DFT results

Ag2TaSbO6 [Imma] by r2SCAN meta-GGA => unit cell volume 556.0 Å³, number of formula units Z 4
Cs$_{2}$SeO$_{4}$ [Pnma] by HSE06 hybrid DFT => unit cell volume 632.0 Å³, number of atoms in the cell 28
FeY$_{2}$C$_{2}$ [C2/m] by r2SCAN meta-GGA => unit cell volume (Z = 4) 320.2 Å³
zinc-blende GaAs [F-43m] by DFT (PBE) => unit cell volume (Z = 4) 191.9 Å³